amorphous Ge5S48Te47
functional: r2SCAN+rVV10
remark: a learned potential made the glass; its conductivities tend to be high
κ_min (Cahill-Pohl, 300 K): 0.27 W m⁻¹ K⁻¹
Cahill minimum lattice thermal conductivity κ_min at high temperature: 0.27 W m⁻¹ K⁻¹
longitudinal speed of sound: 2.30 km s⁻¹
transverse sound velocity: 1.24 km s⁻¹

amorphous Si21Ag15Te56Se8
functional: r2SCAN+rVV10
remark: a learned potential made the glass; its conductivities tend to be high
κ_min (Cahill-Pohl, 300 K): 0.30 W m⁻¹ K⁻¹
Cahill minimum lattice thermal conductivity κ_min at high temperature: 0.31 W m⁻¹ K⁻¹
longitudinal speed of sound: 2.62 km s⁻¹
transverse sound velocity: 1.40 km s⁻¹